Simulation summary

[r2SCAN] As2 Ge1 S3 Y6 (C2/m): interband contribution to ε2 at 3 eV = 7.1, interband contribution to ε2 at 5 eV = 7.1
[r²SCAN+rVV10] Ca1 Cu1 La1 Se1 Te2 (Cmcm): electron DOS effective mass = 0.90 m_0, effective DOS Nc (T = 300 K) = 2.2e+19 cm⁻³, energy difference between the first and second conduction bands = 0.23 eV, effective mass of holes = 0.81 m_0, mdh* = 0.78 m_0, effective density of states in the valence band at 300 K = 1.7e+19 cm⁻³
[r2SCAN] B1 Sb2 Ti6 (P6̄2m): B0 = 132 GPa
[r²SCAN with hybrid band edges] B₂Ba₂O₅/GaN insulator-semiconductor interface (remark: a learned potential made the glass): valence band offset (barrier for holes) = 0.717 eV